First-principles data

Q: What does r²SCAN with HSE06 band edges give for the Tm_{In} defect in orthorhombic ordered In0.5Al0.5N (Pna21) (in equilibrium with the host's decomposition products)?
A: The formation energy with Fermi level in mid gap is 0.71 eV.

Task: estimate the r²SCAN+rVV10 with HSE06 band edges result for the N_{Se} defect in monoclinic K2ThSeS2 (C2/m) (at the allowed chemical potentials that minimize its formation energy) (remark: further charges may be stable).
Answer: formation energy with Fermi level in mid gap 1.62 eV

Task: estimate the r²SCAN+rVV10 with HSE06 band edges result for the Sn_{Bi} defect in tetragonal Ca4Bi2O (I4/mmm) (at the allowed chemical potentials that minimize its formation energy).
Answer: formation energy with Fermi level in mid gap 0.22 eV

Task: estimate the r²SCAN with HSE06 band edges result for Ag vacancy in Ag2CdGeS4 (Pmn21) (in the growth that favours it most).
Answer: formation energy with Fermi level in mid gap 0.25 eV

Task: estimate the r²SCAN with HSE06 band edges result for the Be_{B} defect in tetragonal CsNa8B21O36 (I-4) (Wyckoff 2c, x = 0, y = 0.5, z = 0.25, in the chemical potential limit that most favors the defect) (remark: further charges may be stable).
Answer: formation energy with Fermi level in mid gap -0.13 eV

Q: What does r²SCAN+rVV10 with HSE06 band edges give for the Be_{Al} defect in tetragonal AgMg2AlTe4 (I-42m) (at the allowed chemical potentials that minimize its formation energy)?
A: The formation energy with Fermi level in mid gap is 0.18 eV.

Task: estimate the r²SCAN with HSE06 band edges result for the In_{Cd} defect in monoclinic Cu2CdGeTe2S2 (C2) (at the allowed chemical potentials that minimize its formation energy).
Answer: formation energy with Fermi level in mid gap 0.32 eV

Task: estimate the r²SCAN+rVV10 with HSE06 band edges result for the H_{i} defect in antiperovskite Sr3SnO (Pm-3m) (at the allowed chemical potentials that minimize its formation energy) (remark: further charges may be stable).
Answer: formation energy with Fermi level in mid gap 1.25 eV

Q: What does r²SCAN with HSE06 band edges give for the Mg_{Li} defect in tetragonal LiBeP (P4/nmm) (at the allowed chemical potentials that minimize its formation energy)?
A: The formation energy with Fermi level in mid gap is 0.58 eV.

Q: What does r²SCAN with HSE06 band edges give for Al on Si's site in Bi2Si2O7 (C2/m) (in the growth that favours it most) (remark: further charges may be stable)?
A: The formation energy with Fermi level in mid gap is -0.04 eV.

Q: What does r²SCAN with HSE06 band edges give for the N_{B} defect in tetragonal Ca3BN3 (P4/mmm) (at the allowed chemical potentials that minimize its formation energy) (remark: further charges may be stable)?
A: The formation energy with Fermi level in mid gap is 1.73 eV.

Task: estimate the r²SCAN with HSE06 band edges result for V on Zn's site in HgZn2S3 (Fdd2) (site 8a at 0 0 1.0, in the growth that favours it most).
Answer: formation energy with Fermi level in mid gap 0.56 eV

Task: estimate the r²SCAN with HSE06 band edges result for interstitial Pd in PdF4 (Fdd2) (in equilibrium with the phases into which the crystal would decompose) (remark: further charges may be stable).
Answer: formation energy with Fermi level in mid gap 2.14 eV

Q: What does r²SCAN with HSE06 band edges give for the B_{C} defect in tetragonal ordered Al2CSe0.5S0.5 (I-4) (Wyckoff 2c, x = 0, y = 0.5, z = 0.25, in the chemical potential limit that most favors the defect)?
A: The formation energy with Fermi level in mid gap is 1.99 eV.

Q: What does r²SCAN+rVV10 with HSE06 band edges give for Si on P's site in Ba2In5P5 (Pnma) (site 4c at 0.3 0.25 0.12, in the growth that favours it most)?
A: The formation energy with Fermi level in mid gap is 0.29 eV.

Task: estimate the r²SCAN+rVV10 with HSE06 band edges result for the Al_{Hf} defect in monoclinic CsAgHfTe3 (P21/m) (at the allowed chemical potentials that minimize its formation energy).
Answer: formation energy with Fermi level in mid gap 0.54 eV

Q: What does r²SCAN with HSE06 band edges give for P on Si's site in TiFeRuSi (F-43m) (in the growth that favours it most)?
A: The formation energy with Fermi level in mid gap is 1.88 eV.

Q: What does r²SCAN+rVV10 with HSE06 band edges give for the S_{Hg} defect in tetragonal ordered Hg0.75Cd0.25S (I-42m) (Wyckoff 2a (0, 0, 0), at the chemical potential limit that most favors the defect) (remark: further charges may be stable)?
A: The formation energy with Fermi level in mid gap is 1.47 eV.

Task: estimate the r²SCAN with HSE06 band edges result for the F_{O} defect in tetragonal Sr6Al7O16F (I-42d) (crystallographic site 16e at (0.07, 0.19, 0.31), synthesis conditions most favoring the defect).
Answer: formation energy with Fermi level in mid gap -0.68 eV

Task: estimate the r²SCAN with HSE06 band edges result for the V_{S} defect in stannite CuZn2GaS4 (at the allowed chemical potentials that minimize its formation energy).
Answer: formation energy with Fermi level in mid gap 2.21 eV

Q: What does r²SCAN with HSE06 band edges give for the Ca_{i} defect in cubic ordered Sr0.25Ca0.75O (Pm-3m) (at the allowed chemical potentials that minimize its formation energy) (remark: further charges may be stable)?
A: The formation energy with Fermi level in mid gap is 3.48 eV.

Task: estimate the r²SCAN+rVV10 with HSE06 band edges result for the H_{i} defect in triclinic ZnIn2Se2S2 (P1) (at the allowed chemical potentials that minimize its formation energy).
Answer: formation energy with Fermi level in mid gap 1.00 eV

Q: What does r²SCAN with HSE06 band edges give for the V_{O} defect in O-form phosphorus pentoxide (16b site (0.08, 0.31, 0.02), under growth conditions most favorable to the defect) (remark: further charges may be stable)?
A: The formation energy with Fermi level in mid gap is 0.33 eV.

Task: estimate the r²SCAN+rVV10 with HSE06 band edges result for the Se_{Si} defect in tetragonal silicon diselenide (SiSe2) (I-42d) (at the allowed chemical potentials that minimize its formation energy).
Answer: formation energy with Fermi level in mid gap 1.57 eV